Computed values

## Ba2BiZnO6 [Fm-3m]
DFT-r2SCAN results
E above hull: 69 meV/atom
atomization energy per atom: 4.38 eV atom⁻¹
DOS at the Fermi level: 0.53 per eV per atom
γ_band: 12.6 mJ/(mol K²)
D_calc: 7.48 g/cc
formation energy per atom including spin-orbit coupling: -1.850 eV atom⁻¹

## Mo4RhB4 [C2/m]
PET-MAD, harmonic, at constant volume, on a structure that the potential relaxed and DFT didn't results
MLIP harmonic CV(298 K): 174.6 J/(mol K)

## FeB2O4 [P-1]
r²SCAN+U results
lattice vibrational entropy at 50 K: 2.1 J/(mol K)
lattice vibrational entropy at 100 K: 12.6 J/(mol K)
lattice vibrational entropy at 200 K: 43.4 J/(mol K)
lattice vibrational entropy at 298 K: 75.6 J/(mol K)
lattice vibrational entropy at 600 K: 160.3 J/(mol K)
lattice vibrational entropy at 1000 K: 239.4 J/(mol K)

## Sr2SnSe3F2 [Pnma]
DFT-r2SCAN results
lattice vibrational entropy at 50 K: 39.2 J/(mol K)
lattice vibrational entropy at 100 K: 110.4 J/(mol K)
lattice vibrational entropy at 200 K: 220.8 J/(mol K)
lattice vibrational entropy at 298 K: 293.6 J/(mol K)
lattice vibrational entropy at 600 K: 429.6 J/(mol K)
lattice vibrational entropy at 1000 K: 530.4 J/(mol K)

## ZnNi₁₂Ti₃ [P4/mmm]
DFT-r2SCAN results
E above hull: 0.0 meV/atom
atomization energy per atom: 4.84 eV atom⁻¹
DOS at the Fermi level: 0.34 per eV per atom
γ_band: 12.6 mJ/(mol K²)
D_calc: 8.40 g/cc

## Zn₅CuHf₆ [Immm]
DFT-r2SCAN results
E above hull: 34 meV/atom
atomization energy per atom: 4.32 eV atom⁻¹
DOS at the Fermi level: 0.54 per eV per atom
γ_band: 15.4 mJ/(mol K²)
D_calc: 11.56 g/cc
formation energy per atom including spin-orbit coupling: -0.205 eV atom⁻¹

## U₂TlSe₆ [Immm]
r²SCAN+rVV10 results
E above hull: 0.0 meV/atom
atomization energy per atom: 4.55 eV atom⁻¹
DOS at the Fermi level: 0.14 per eV per atom
γ_band: 2.88 mJ/(mol K²)
D_calc: 7.87 g/cc
formation energy per atom including spin-orbit coupling: -1.140 eV atom⁻¹

## Sc3AuZn [Cmcm]
DFT-r2SCAN results
E above hull: 85 meV/atom
atomization energy per atom: 3.90 eV atom⁻¹
DOS at the Fermi level: 0.56 per eV per atom
γ_band: 6.55 mJ/(mol K²)
D_calc: 6.55 g/cc
formation energy per atom including spin-orbit coupling: -0.525 eV atom⁻¹